Calculated properties

| compound | space group | theory | result |
|---|---|---|---|
| Hf10Ga6N | P-31m | r2SCAN meta-GGA | energy above hull 0.0 meV/atom; cohesive energy 5.75 eV/atom; states at Fermi level 0.77 per eV per atom; unenhanced Sommerfeld coefficient 30.8 mJ/(mol K²); density 11.92 g/cm³; formation energy with spin-orbit coupling -0.724 eV/atom |
| Ti5FeCo4 | P4/mmm | r2SCAN meta-GGA | energy above hull 3 meV/atom; cohesive energy 5.07 eV/atom; states at Fermi level 0.54 per eV per atom; unenhanced Sommerfeld coefficient 12.7 mJ/(mol K²); density 6.62 g/cm³ |